We ran r²SCAN on the (101) surface of MgNi2Pt9Zn4 (space group Pmmm) and found that its H$_2$O adsorption energy ΔE$_{ads}$ in the molecular state from r2SCAN is -0.80 eV.